Simulation summary

r²SCAN run on LiRh6P4 in P-6m2 finished: density = 8.32 g/cm³, energy above competing phases = 37 meV/atom, cohesive energy = 5.16 eV/atom, states at Fermi level = 0.39 per eV per atom
r²SCAN run on Li2HgSnSe4 in I-42m finished: density = 5.14 g/cm³, energy above competing phases = -15 meV/atom, cohesive energy = 2.93 eV/atom; vs observed: Li2HgSnSe4 (Pmn21): density 5.219 g/cm³ (single crystal, calculated from X-ray cell)
r2SCAN+rVV10 run on TlHg2InTe4 in I-42m finished: density = 7.62 g/cm³, cohesive energy = 2.26 eV/atom, states at Fermi level = 0.097 per eV per atom
r²SCAN run on NaLiGeO3 in C2 finished: density = 3.35 g/cm³, energy above competing phases = 40 meV/atom, cohesive energy = 4.51 eV/atom
r²SCAN run on YRh3Ga2 in P-3m1 finished: density = 9.47 g/cm³, cohesive energy = 5.16 eV/atom, states at Fermi level = 0.37 per eV per atom
PBEsol run on Ga2AlP2N in I-4m2 finished: density = 3.956 g/cm³, mean distance to the nearest neighbour = 2.190 Å, lattice constant a = 3.642 Å, lattice constant c = 15.34 Å, mean distance from the N site to its 4 nearest neighbours = 2.068 Å
r2SCAN+U run on Fe2GeO5 in P-1 finished: density = 4.54 g/cm³, energy above competing phases = 71 meV/atom
r2SCAN+rVV10 run on RbHgAs in P6_3/mmc finished: density = 6.37 g/cm³, energy above competing phases = -35 meV/atom, cohesive energy = 1.99 eV/atom, states at Fermi level = 0.03 per eV per atom
r2SCAN+U run on BaFe(SO4)2 in C2/m finished: density = 3.74 g/cm³, energy above competing phases = 21 meV/atom
r2SCAN+U run on Hg2MnTeO6 in R-3 finished: density = 9.05 g/cm³, states at Fermi level = 0.01 per eV per atom
r²SCAN run on BaRhH8 in Fm-3m finished: density = 4.61 g/cm³, energy above competing phases = 184 meV/atom, cohesive energy = 2.80 eV/atom, states at Fermi level = 0.09 per eV per atom
r²SCAN run on Ba3Al2N4 in Pnna finished: density = 5.44 g/cm³, energy above competing phases = -54 meV/atom, cohesive energy = 4.73 eV/atom; vs observed: density 5.457 g/cm³ (orthorhombic, single crystal, calculated from lattice parameters)
r²SCAN run on Rb3V5O14 in P31m finished: density = 3.50 g/cm³, energy above competing phases = -15 meV/atom, cohesive energy = 5.52 eV/atom
r2SCAN+D3 run on LaOBr in P4/nmm finished: density = 6.11 g/cm³, energy above competing phases = -177 meV/atom; vs observed: density 6.11 g/cm³ (PbFCl type, X-ray density from lattice constants, X-ray diffraction)
HSE06 run on BiCuTe2 in R-3m finished: density = 8.10 g/cm³
PBEsol run on zinc-blende CdSe finished: density = 5.626 g/cm³, mean distance to the nearest neighbour = 2.637 Å, lattice constant a = 6.091 Å, mean distance from the Cd site to its 4 nearest neighbours = 2.637 Å; vs observed: density 5.66 g/cm³ (zinc blende), a = 6.05 Å (sphalerite, 298 K)
r²SCAN run on Li2Mn5Al5 in P4/mmm finished: density = 4.08 g/cm³, energy above competing phases = 72 meV/atom, cohesive energy = 3.30 eV/atom, states at Fermi level = 0.26 per eV per atom
r²SCAN run on B2 ScMg, nonmagnetic calculation finished: density = 2.47 g/cm³, cohesive energy = 2.91 eV/atom, states at Fermi level = 1.15 per eV per atom
r²SCAN run on PrPd2H2 in P6/mmm finished: density = 8.61 g/cm³, energy above competing phases = 71 meV/atom, states at Fermi level = 0.29 per eV per atom
r²SCAN run on Li3Sc2Nb2C3 in P-3m1 finished: density = 3.37 g/cm³, cohesive energy = 5.32 eV/atom, states at Fermi level = 0.33 per eV per atom
r2SCAN+rVV10 run on RuRh2Zn5 in Pnma finished: density = 9.91 g/cm³, energy above competing phases = 83 meV/atom, cohesive energy = 3.61 eV/atom, states at Fermi level = 0.41 per eV per atom
r2SCAN+rVV10 run on AcICl3 in P-1 finished: density = 4.76 g/cm³, energy above competing phases = 50 meV/atom, cohesive energy = 4.16 eV/atom
HSE06 run on BaAuAs in P63/mmc finished: density = 8.23 g/cm³
r2SCAN+rVV10 run on AlF3 in P6/mmm finished: density = 2.79 g/cm³, energy above competing phases = 22 meV/atom, cohesive energy = 5.49 eV/atom; vs observed: AlF3 (R-3c): cohesive energy 2067.5 kJ/mol (298 K, enthalpy of atomisation at 298.15 K); AlF3 (trigonal, R-3c): density 3.1 g/cm³
r2SCAN+U run on MnO2 in P4_2/m finished: density = 3.46 g/cm³, energy above competing phases = 27 meV/atom; vs observed: MnO2 (polianite, P42/mnm): density 4.9 g/cm³
r²SCAN run on Eu4Be3Ge3F2 in R3m finished: density = 6.42 g/cm³, energy above competing phases = 23 meV/atom, cohesive energy = 4.21 eV/atom, states at Fermi level = 0.56 per eV per atom
r²SCAN run on ErAlO3 in P6_3/mmc finished: density = 7.02 g/cm³, energy above competing phases = 98 meV/atom
r²SCAN run on BaHg in Pm-3m finished: density = 7.77 g/cm³, cohesive energy = 1.84 eV/atom, states at Fermi level = 0.69 per eV per atom
r²SCAN run on ZrRu2Zn in Fm-3m finished: density = 9.75 g/cm³, energy above competing phases = 102 meV/atom, cohesive energy = 5.25 eV/atom, states at Fermi level = 1.27 per eV per atom
r²SCAN run on Mn2MoSn in I4/mmm finished: density = 8.50 g/cm³, cohesive energy = 3.77 eV/atom, states at Fermi level = 0.355 per eV per atom
r2SCAN+rVV10 run on elpasolite Cs2KScCl6 in Fm-3m finished: density = 2.96 g/cm³, energy above competing phases = -5 meV/atom, cohesive energy = 3.94 eV/atom
r²SCAN run on NbCuGe2 in P4/nmm finished: density = 8.27 g/cm³, energy above competing phases = -33 meV/atom, cohesive energy = 4.80 eV/atom, states at Fermi level = 0.26 per eV per atom